First-principles data

| Formula | Space group | Case | Theory | Remark | net magnetization [μB per atom] | measured |
|---|---|---|---|---|---|---|
| YAl3N4 | P6_3mc | - | r2SCAN | - | 0.00 | - |
| BaC2 | Cmcm | - | r2SCAN | - | 0.00 | - |
| OsRh3Be16Al4 | P3m1 | - | r2SCAN | - | 0.00 | - |
| A15 Cr3Si | - | - | revPBE+D3 | - | 0.00 | - |
| Y4CdIn3 | P4/mmm | - | r2SCAN | - | 0.00 | - |
| InNbO3 | R-3 | - | r2SCAN | - | 0.00 | - |
| Ba2NiPt4Sn3 | P-4m2 | - | r2SCAN | - | 0.11 | - |
| Ni4N | Pm-3m | -2.4% biaxial strain in the (001) plane | OFR2 | - | 0.25 | - |
| RbRuF5 | C2/c | - | r2SCAN | - | 0.00 | - |
| Nb2(PO4)3 | Pbcn | - | r2SCAN | - | 0.06 | - |
| Fe5B2N2F10 | P2_1 | - | r2SCAN+U | - | 0.00 | - |
| ZrTi2Fe | P4/mmm | - | r2SCAN | - | 0.02 | - |
| CaCuFeGe2 | I-4m2 | - | TASK | not the ground state | 0.61 | - |
| CaPb7Al16Te32 | I422 | - | HSEsol | - | 0.00 | - |
| La2Pd6As | Fm-3m | - | r2SCAN | - | 0.00 | - |
| NiCr2O4 | Fd-3m | - | optB86b-vdW | - | 0.14 | saturation moment per atom = 0.0457 μB (spinel) |
| RaAg2Au4 | Pmc2_1 | - | r2SCAN | - | 0.00 | - |
| montroydite (HgO) | Pnma | - | r2SCAN+U | - | 0.00 | - |
| CeGdNiZn3 | Pmm2 | 1 + 1 superlattice | PBEsol | - | 1.18 | - |
| BeB2C2 | Pm | - | r2SCAN | - | 0.00 | - |
| MnP-type IrSi | - | - | rev-vdW-DF2 | - | 0.00 | - |
| Cs2HgPdF6 | Fm-3m | - | r2SCAN | - | 0.00 | - |
| NbMn2Ni9 | P4/mmm | - | r2SCAN | the magnetic order is undecided | 0.94 | - |
| Fe4Co2SiGe | P-4m2 | +6.75% shear strain between [001] and [100] | PBEsol | - | 1.23 | - |